According to r2SCAN meta-GGA, monoclinic Au-Cu-Sn compound AuCu2Sn3 (space group Cm, No. 8) has a cell volume V (Z = 4) of 482.5 Å³.

According to r2SCAN+D3(BJ), Hf2STe3 (space group C2/m) has a cell volume V (24 atoms) of 724.0 Å³ and a volume per atom of 30.17 Å³.

According to DFT (PBEsol), K2CAs2 (space group I4/mmm) (remark: doubtful) has a cell volume V of 401.4 Å³ and a number of atoms in the cell of 10.

According to rev-vdW-DF2, monoclinic SnGeSeTe (space group Pm, No. 6) has a cell volume V (8 atoms) of 222.6 Å³ and a volume per atom of 27.82 Å³.

At the r2SCAN meta-GGA level, orthorhombic Ru-Pt compound RuPt5 (space group Amm2, No. 38) shows a cell volume V of 180.9 Å³ and a number of formula units Z of 2.

At the DFT (PBE) level, PdNiSi2 (space group P21/m) shows a cell volume V (8 atoms) of 109.5 Å³.

According to rigid-ion Morse (force field), monoclinic CaZrGe2O7 (space group C2, No. 5) has a cell volume V of 301.6 Å³ and a number of atoms in the cell of 22.

According to r2SCAN meta-GGA, tetragonal Li2Mn3Ga2Te8 (lithium manganese gallium telluride) (space group P-4, No. 81) has a cell volume V (15 atoms) of 464.5 Å³ and a volume per atom of 30.97 Å³.

At the r2SCAN meta-GGA level, trigonal Ba3SrFe2Se9 (barium strontium iron selenide) (space group P3m1, No. 156) (remark: not the ground state) shows a cell volume V of 443.8 Å³ and a number of atoms in the cell of 15.

At the PET-MAD-S 1.6 (machine-learned potential) level, monoclinic Ti2SiGe (space group P2_1/m, No. 11) shows a cell volume V of 246.5 Å³ and a number of formula units Z of 4.

According to optB88-vdW, tetragonal Cs2ZnF5 (cesium zinc fluoride) (space group P4/mmm, No. 123) has a cell volume V (Z = 1) of 168.1 Å³.

According to PET-OMat-S (machine-learned potential), cubic ordered Hf0.25Zr0.75C (space group Pm-3m, No. 221) has a cell volume V (8 atoms) of 103.4 Å³.

At the r2SCAN meta-GGA level, Nb2CP (space group P63/mmc) shows a cell volume V (Z = 2) of 109.2 Å³.

According to r2SCAN+rVV10, monoclinic FeV2Se4 (iron vanadium selenide) (space group C2/m, No. 12) has a cell volume V (Z = 2) of 265.9 Å³.

At the WC level, CuCd2GaSe4 (space group Cm) shows a cell volume V (Z = 2) of 407.3 Å³ and a volume per atom of 25.45 Å³.

According to r2SCAN+D3(BJ), monoclinic Al2S2IBr (space group Cm, No. 8) has a cell volume V (12 atoms) of 341.3 Å³ and a volume per atom of 28.44 Å³.